According to r2SCAN with HSE06 band edges, substitutional nitrogen on the oxygen site in monoclinic LaO₈RbW₂ (C2/m, monoclinic) (Wyckoff position 4i (0.49, 0, 0.65), at the chemical potential limit that most favours the defect) (remark: further charges may be stable) has a formation energy with Fermi level at valence band top (charge +1) of 1.11 eV, a formation energy with Fermi level at valence band top (charge 0) of 2.52 eV and a formation energy with Fermi level at valence band top (charge -1) of 4.72 eV. At the r2SCAN+U level, delafossite CrCuO₂ (calculated at 300 K) shows a cubic forces at classical thermal displacements percent of harmonic of 16, a four phonon percent of heat carrying phonons scattering of 18 and a tunnelling percent of conductivity of 0.00. According to r2SCAN meta-GGA, a neutral missing palladium atom in hexagonal Al₃Gd₂Pd (P6₃/mmc, hexagonal) (palladium chemical potential at its upper limit) has a defect formation energy of 3.33 eV. According to r2SCAN with HSE06 band edges, substitutional gadolinium on the thorium site in orthorhombic O₉P₂Th₂ (Cmce, orthorhombic) has a zero phonon line (electron capture at charge 0) of 5.46 eV, a relaxation energy (electron capture at charge 0) of 1.70 eV, a mean phonon energy (electron capture at charge 0) of 50 meV, a lower bound on the Huang Rhys factor (electron capture at charge 0) of 33.6, a classical barrier to nonradiative capture (electron capture at charge 0) of 2.08 eV and an emission peak if radiative (electron capture at charge 0) of 3.76 eV. According to r2SCAN meta-GGA, orthorhombic AgO₃V (Cmcm, orthorhombic) has a field gradient Vzz (Ag) of -5.12 ×10²¹ V/m², a field gradient's asymmetry (Ag) of 0.63, a field gradient Vzz (V) of -0.111 ×10²¹ V/m², a field gradient's asymmetry (V) of 0.01, a quadrupole coupling size (V) of 0.139 MHz and a highest NQR line (V) of 0.030 MHz. According to r2SCAN meta-GGA, trigonal SZn(11-20) surface (P3m1, trigonal) (SZn-terminated, with SZn beneath) has a surface energy of 0.54 J/m2. According to r2SCAN+rVV10, tetragonal AgIMoO₆ (P-42₁m, tetragonal) has an energy of formation of -1.10 eV/atom. According to r2SCAN+rVV10 with HSE06 band edges, Nb₃Si₂ (100) on AgInS₂ (110) (remark: this method failed a lab check: a barrier's change between two metals on one substrate) has an electron barrier of 0.367 eV and a hole barrier of 1.09 eV. According to r2SCAN meta-GGA, monoclinic O₃PbTe(001) surface (C2/c, monoclinic) has a surface ionization energy of 5.65 eV. According to r2SCAN+U, NaAgCuF6 (P42nm) has a field gradient Vzz (Cu) of -2.19 ×10²¹ V/m², a field gradient's asymmetry (Cu) of 0.59, a quadrupole coupling size (Cu) of 11.6 MHz and a highest NQR line (Cu) of 6.15 MHz. According to r2SCAN+rVV10, monoclinic LiN₃O₄·2H₂O (C2/c, monoclinic) has a gap slope with pressure of -81.9 meV/GPa, a calculated gap slope with log volume of 1.79 eV, a calculated least direct gap slope with log volume of 1.28 eV and a hydrostatic bulk modulus of 21.8 GPa. According to r2SCAN meta-GGA, tetragonal N₃Sc₂Ti (I4/mmm, tetragonal) has an energy of formation of -2.06 eV/atom. At the HSE06 hybrid DFT level, orthorhombic Gd₇O₁₂Y (I2₁2₁2₁, orthorhombic) shows a calculated least direct gap of 5.24 eV. According to r2SCAN with HSE06 band edges, substitutional nitrogen on the oxygen site in monoclinic BaKO₇Si₂Y (P2₁/c, monoclinic) (Wyckoff 4e, fractional coordinates (0.18, 0.7, 0.76), defect formation energy minimized over allowed chemical potentials) (remark: further charges may be stable) has a formation energy with Fermi level in mid gap of 1.37 eV. According to SOGGA, triclinic AgAu₅Sb₄Sn₄ (P-1, triclinic) (at 1 GPa) has a volume of 23.1 Å³/atom. According to r2SCAN meta-GGA, hexagonal Ga₃NO₃ (P-6, hexagonal) has a gap slope with pressure of 38.6 meV/GPa, a calculated gap slope with log volume of -5.73 eV, a calculated least direct gap slope with log volume of -5.73 eV and a hydrostatic bulk modulus of 149 GPa.